According to r²SCAN, Ba3Ga2Sn4 [C2/m] has an absorption of a small sphere in water (400 to 700 nm) of 11 μm²/μm³ and an absorption of a small sphere in water (700 to 1350 nm) of 3.8 μm²/μm³.
According to r²SCAN, cubic Laves phase LuAl2 [Fd-3m] has a phonon energy below which half of the resistivity at 77 K lies of 13 meV.
At the r2SCAN+rVV10 with HSE06 band edges level, the MgB4(001) [Pnma]/MoS2(0001) [R3m] interface, coincidence cell 2 shows a valence offset (film less substrate) of 1.36 eV and a conduction offset (film less substrate) of 0.620 eV.
According to r²SCAN, Ti2Nb2In [C2/m] has a site moments (Ti) of 0.89 μB, a site moments (Nb) of -0.05 μB and a site moments (In) of -0.03 μB.
At the HSEsol level, CaMg5As4 [P-3m1] (-1% biaxial strain parallel to (0001)) shows a calculated band gap of 1.71 eV.
According to r2SCAN with HSE06 band edges, F vacancy in cubic BaF2 [Fm-3m] has a zero phonon line (hole capture at charge 0) of 6.89 eV, a mean phonon energy (hole capture at charge 0) of 28 meV and an emission peak if radiative (hole capture at charge 0) of 5.56 eV.
At the r2SCAN+U level, MnSnO3 [R-3c] shows an electron density of states mass of 0.27 m_e, an effective density of conduction states at 300 K of 3.5e+18 per cm³, a distance to the next conduction band of its spin of 2.52 eV, a hole mass of 3.1 m_e, a hole density of states mass of 6.7 m_e and an effective density of valence states at 300 K of 4.3e+20 per cm³.
According to r2SCAN+U, TaVO4 [P2/c] (at 600 kelvin) has a cubic forces at classical thermal displacements percent of harmonic of 21, a four phonon percent of heat carrying phonons scattering of 7 and a tunnelling percent of conductivity of 11.